{"formula": "monoclinic BeP2(110) covered by fcc Au(111)", "xc": "r2SCAN+rVV10", "shortest distance across [Å]": 2.33, "interface dipole [eV]": -0.128}
{"formula": "GdPtSbO6", "sg": "P312, trigonal", "xc": "r2SCAN meta-GGA", "energy above hull [meV/atom]": 0.0, "cohesive energy [eV/atom]": 5.19, "density [g/cm³]": 8.05, "formation energy with spin-orbit coupling [eV/atom]": -1.938}
{"formula": "lithium strontium aluminum fluoride", "sg": "P-31c, trigonal", "case": "at 300 K", "xc": "r2SCAN meta-GGA", "cubic forces at classical thermal displacements percent of harmonic": 18, "four phonon percent of heat carrying phonons scattering": 12, "tunnelling percent of conductivity": 22}
{"formula": "CaAgSb", "sg": "Pnma, orthorhombic", "xc": "r2SCAN with spin–orbit coupling", "remark": "The undoped crystal's own electrons and holes change the coefficient by 10 μV/K or more up to 10¹⁸ per cm³ at 300 K, up to 10¹⁹ at 600 K and up to 10¹⁹ at 900 K, and the second set's often at heavier doping and lower temperature too. Those values hang on the gap, and on giving electrons and holes the same relaxation time. r2SCAN usually makes a gap too narrow. HSE06 gives these bands a gap of 0.33 eV", "undoped conductivity over relaxation time (300 K) [×10¹⁸ per Ω m s]": 0.20, "undoped conductivity over relaxation time (600 K) [×10¹⁸ per Ω m s]": 1.3, "undoped conductivity over relaxation time (900 K) [×10¹⁸ per Ω m s]": 3.2}
{"formula": "BiPtS3", "sg": "P3, trigonal", "xc": "r2SCAN+rVV10", "density [g/cm³]": 7.39, "energy above competing phases [meV/atom]": 66, "cohesive energy [eV/atom]": 3.98, "states at Fermi level [per eV per atom]": 0.20}
{"formula": "Ti3Mn2Fe", "sg": "P4/mmm, tetragonal", "case": "-1.5% biaxial strain in the (001) plane", "xc": "PET-OMat-S (machine-learned potential)", "volume [Å³ per atom]": 12.9}
{"formula": "Sc3Hf2TiC4", "sg": "P-3m1", "case": "dilute O solute", "xc": "r2SCAN meta-GGA", "heat of solution of O on C's site [eV]": -7.67, "heat of solution of O on C's site at saturation [eV]": -0.82, "change of volume by one atom of O on C's site [Å³]": -6.6}
{"formula": "BaLaMgNbO6", "sg": "F-43m, cubic", "xc": "r2SCAN meta-GGA", "formation energy [eV per atom]": -3.25}
{"formula": "In3Ga2As4Sb", "sg": "R3m, rhombohedral", "case": "+1% biaxial strain in the (0001) plane", "xc": "DFT (PBEsol)", "energy relative to the unstrained cell [meV/atom]": 1.895, "mean in-plane stress, positive in tension [GPa]": 1.097}
{"formula": "Y2SnSe4", "sg": "Cmcm", "xc": "HSE06 hybrid DFT", "calculated least direct gap [eV]": 2.05, "calculated band gap with spin-orbit coupling [eV]": 1.51, "calculated least direct gap with spin-orbit coupling [eV]": 2.02}
{"formula": "Be2Ge2Sb3P", "sg": "C2, monoclinic", "xc": "HSEsol", "formation energy [eV per atom]": -0.06}
{"formula": "Sr2ZnSbP", "sg": "Cmc21", "xc": "HSE06 with spin–orbit coupling", "undoped Seebeck coefficient (300 K) [μV/K]": 468, "undoped Seebeck coefficient (600 K) [μV/K]": 227, "undoped Seebeck coefficient (900 K) [μV/K]": 149}
{"formula": "Sr4CuTi3O12", "sg": "Im-3m", "xc": "r2SCAN meta-GGA", "field gradient Vzz (Sr) [×10²¹ V/m²]": -0.77, "field gradient's asymmetry (Sr)": 0.00, "quadrupole coupling size (Sr) [MHz]": 5.70, "highest NQR line (Sr) [MHz]": 0.950, "field gradient Vzz (Cu) [×10²¹ V/m²]": 0.00, "field gradient Vzz (Ti) [×10²¹ V/m²]": 2.46}
{"formula": "HfTaSi", "sg": "P-62m, hexagonal", "xc": "PET-OMat-S (machine-learned potential)", "shear modulus (Hill average) [GPa]": 81.50, "Young's modulus (Hill average) [GPa]": 210.8, "elastic constant C11 [GPa]": 280.5, "elastic constant C12 [GPa]": 124.7, "elastic constant C13 [GPa]": 126.3, "elastic constant C33 [GPa]": 223.5}
{"formula": "Ca2NiIr3", "sg": "R-3m, rhombohedral", "xc": "r2SCAN meta-GGA", "resistivity times mean free path along worst axis [×10⁻¹⁶ Ω m²]": 26.0, "spin polarisation of current [%]": 10}
{"formula": "Ca2Ga3Sn", "sg": "Cm", "xc": "r2SCAN meta-GGA", "field gradient Vzz (Sn) [×10²¹ V/m²]": 7.48, "field gradient's asymmetry (Sn)": 0.41}
{"formula": "BiFePtO6", "sg": "P-31c, trigonal", "xc": "HSE06 hybrid DFT", "calculated least direct gap [eV]": 0.37}
{"formula": "Ba2Pt6SiSb", "sg": "C2/m, monoclinic", "xc": "r2SCAN meta-GGA", "mean Bader basin volume (Ba) [Å³]": 25.6, "mean Bader basin volume (Pt) [Å³]": 23.7, "mean Bader basin volume (Si) [Å³]": 10.3, "mean Bader basin volume (Sb) [Å³]": 21.7}
{"formula": "Nb3CoN", "sg": "Cmcm", "xc": "r2SCAN meta-GGA", "density [g/cm³]": 8.39}
{"formula": "calcium scandate", "sg": "Cmcm, orthorhombic", "xc": "r2SCAN meta-GGA", "field gradient Vzz (Ca) [×10²¹ V/m²]": 3.24, "field gradient's asymmetry (Ca)": 0.13, "quadrupole coupling size (Ca) [MHz]": 3.20, "highest NQR line (Ca) [MHz]": 0.684, "field gradient Vzz (Sc) [×10²¹ V/m²]": -3.06, "field gradient's asymmetry (Sc)": 0.65}
{"formula": "TiTa2NiSi4", "sg": "Pmm2", "xc": "DFT (PBEsol)", "longest distance from Ti to its first shell of neighbours [Å]": 2.886}
{"formula": "Ti3MoRu2", "sg": "Cmmm, orthorhombic", "xc": "BEEF-vdW", "volume [Å³ per atom]": 15.0}
{"formula": "CaAcAl", "sg": "P63/mmc, hexagonal", "case": "(21-30) surface", "xc": "r2SCAN meta-GGA", "work function [eV]": 2.80}
{"formula": "BaRhAl6", "sg": "P4/mmm, tetragonal", "xc": "PET-OMAD-S (machine-learned potential)", "elastic constant C44 [GPa]": 43.60, "Poisson's ratio (Hill average)": 0.265, "longitudinal speed of sound in a polycrystal [km/s]": 5.421, "transverse speed of sound in a polycrystal [km/s]": 3.064, "elastic Debye temperature [K]": 373.1}
{"formula": "MgLaRu", "sg": "P-62m, hexagonal", "case": "(10-10) surface, 18.8 Å film", "xc": "r2SCAN meta-GGA", "work function [eV]": 2.74}
{"formula": "Ag2Ga6Al", "sg": "P-6m2, hexagonal", "xc": "r2SCAN meta-GGA", "nearest neighbours (Ga–Ga) [Å]": 2.62, "nearest neighbours (Ag–Ga) [Å]": 2.87, "nearest neighbours (Al–Al) [Å]": 2.89}
{"formula": "ZrTi2Bi", "sg": "P42/mmc, tetragonal", "xc": "r2SCAN meta-GGA", "density [g/cm³]": 8.07, "energy above competing phases [meV/atom]": 143, "cohesive energy [eV/atom]": 4.51, "states at Fermi level [per eV per atom]": 1.06}
{"formula": "Sc(0001) on LaPO4(010) (monazite structure)", "xc": "r2SCAN+rVV10 with HSE06 band edges", "electron barrier [eV]": 2.11}
{"formula": "SrZnIn2", "sg": "Cmcm, orthorhombic", "xc": "r2SCAN meta-GGA", "quadrupole coupling size (Zn) [MHz]": 3.52, "highest NQR line (Zn) [MHz]": 0.997, "field gradient Vzz (In) [×10²¹ V/m²]": 7.69, "field gradient's asymmetry (In)": 0.21, "quadrupole coupling size (In) [MHz]": 143, "highest NQR line (In) [MHz]": 23.8}
{"formula": "cubic TbNiSb(100)/cubic ScN(100)", "xc": "r2SCAN+rVV10 with HSE06 band edges", "remark": "4f levels left out", "valence offset (film less substrate) [eV]": 0.59, "conduction offset (film less substrate) [eV]": 0.12}
{"formula": "AgSc4AlSe8", "sg": "P-42m", "xc": "HSE06 hybrid DFT", "formation energy [eV per atom]": -1.37}
{"formula": "KBiCu2F8", "sg": "I422, tetragonal", "xc": "r2SCAN meta-GGA", "shear modulus [GPa]": 21.5, "Young's modulus [GPa]": 57.9, "Poisson ratio": 0.35, "density [g/cm³]": 5.15, "hydrostatic bulk modulus [GPa]": 61.3, "universal anisotropy index": 0.57}